DFT results

With GGA-PBEsol, we obtain for Hg$_2$SeTe in R$\bar{3}$m a unit-cell volume (hexagonal axes) of 300.4 Å³ and a number of formula units Z of 3.
Calculations on GeAt$_2$ in P$\bar{3}$m1 with r²SCAN+rVV10 yield a volume of the unit cell of 113.4 Å³, a number of atoms in the cell of 3 and a volume per atom of 37.81 Å³.
Calculations on Al$_2$GaPdIr$_2$Zr$_3$ in Amm2 with DFT-LDA yield a unit-cell volume (18 atoms) of 301.0 Å³.
Calculations on AlZnCoRh in F$\bar{4}$3m with GGA-PBEsol yield a unit-cell volume of 196.6 Å³ and a number of atoms in the cell of 16.
Calculations on Ti3TaMo8 in Immm with GGA-PBEsol yield a unit cell volume (Z = 2) of 371.8 Å³.
With r²SCAN, we obtain for NbHfC$_2$ in P4/mmm a unit cell volume (4 atoms) of 47.18 Å³.
With PET-MAD-S 1.6 (machine-learned potential), we obtain for SnCdPbTe$_3$ in P3m1 a conventional cell volume (Z = 1) of 190.8 Å³.
Calculations on NbRhPtZn in I-4m2 with SevenNet-0 (machine-learned potential) yield a volume of the conventional unit cell of 123.5 Å³ and a number of atoms in the cell of 8.
With GGA-PBEsol, we obtain for P$_2$O$_2$S in I4/mmm a cell volume (10 atoms) of 113.6 Å³.
With GFN1-xTB (tight binding), we obtain for ordered GaP$_{0.4}$As$_{0.6}$ in I$\bar{4}$m2 a volume of the conventional unit cell of 467.4 Å³ and a number of atoms in the cell of 20.
Calculations on Pd$_3$Pt$_5$ in R$\bar{3}$m with EAM (force field) yield a unit cell volume (hexagonal axes) of 355.4 Å³, a number of formula units Z of 3 and a volume per atom of 14.81 Å³.
With OFR2, we obtain for GaCo$_6$Fe$_5$ in Immm a volume of the unit cell (24 atoms) of 269.0 Å³.
Calculations on Co$_3$P$_6$O$_{20}$ in C222$_1$ with r²SCAN+U yield a cell volume V of 1629 Å³ and a number of formula units Z of 4.
Calculations on iron diiodide in Ibam with r²SCAN+rVV10 yield a volume of the unit cell (12 atoms) of 428.6 Å³.
Calculations on AlAsS$_4$ in I$\bar{4}$ with TM yield a volume of the unit cell (Z = 2) of 275.7 Å³.
With GGA-PBEsol, we obtain for Pd$_2$Hf$_2$SiGe$_3$ in Amm2 a volume of the unit cell of 268.1 Å³ and a number of formula units Z of 2.
Calculations on Ti3RhZn2 in P4mm with SevenNet-0 (machine-learned potential) yield a cell volume (6 atoms) of 93.04 Å³.
Calculations on LiSnAs in P63mc with PET-MAD-S 1.6 (machine-learned potential) yield a cell volume (6 atoms) of 135.5 Å³.
With MACE-MPA-0 (machine-learned potential), we obtain for yttrium orthoscandate in P6$_3$/mmc a volume of the unit cell of 138.6 Å³, a number of formula units Z of 2 and a volume per atom of 13.86 Å³.
Calculations on MnB$_2$O$_4$ in C222$_1$ with r²SCAN+U yield a unit cell volume (Z = 4) of 247.8 Å³.
Calculations on Zr$_2$SSe$_3$ in P3m1 with PBE+D3(BJ) yield a unit cell volume of 142.2 Å³ and a number of formula units Z of 1.
Calculations on InAg$_2$Hf in Fm$\bar{3}$m with PET-OMAD-S (machine-learned potential) yield a unit-cell volume (Z = 4) of 296.9 Å³ and a volume per atom of 18.56 Å³.
With r²SCAN, we obtain for Ni5SiB2 in I4/mcm a cell volume of 297.9 Å³ and a number of formula units Z of 4.
With GGA-PBEsol, we obtain for AlIrTiMg in F$\bar{4}$3m a volume of the unit cell (16 atoms) of 237.5 Å³.
Calculations on Sn$_3$NbS$_8$ in P$\bar{3}$m1 with rVV10 yield a unit cell volume (12 atoms) of 278.4 Å³.
With r²SCAN, we obtain for Pt$_2$NiMn$_3$Sb$_3$ in Imm2 a cell volume of 342.2 Å³, a number of atoms in the cell of 18 and a volume per atom of 19.01 Å³.
Calculations on AlAgCu in C2/m with r²SCAN yield a conventional cell volume (12 atoms) of 173.8 Å³.
With r²SCAN, we obtain for Co$_2$Cr$_2$Th$_4$Si$_6$CSe$_2$ in I4/mmm a cell volume of 616.1 Å³ and a number of formula units Z of 2.
With r²SCAN, we obtain for Y2MgRu2 in Immm a volume of the unit cell of 210.9 Å³ and a number of atoms in the cell of 10.
With GGA-PBEsol, we obtain for WIn$_6$O$_{12}$ in R$\bar{3}$ a conventional cell volume (hexagonal axes, Z = 3) of 704.7 Å³.
Calculations on Hf6RhSe2 in P-62m with r²SCAN yield a unit cell volume (Z = 1) of 173.2 Å³.
Calculations on beta-SrCN2 in R-3m with GGA-PBE yield a unit cell volume (hexagonal axes, Z = 3) of 210.2 Å³.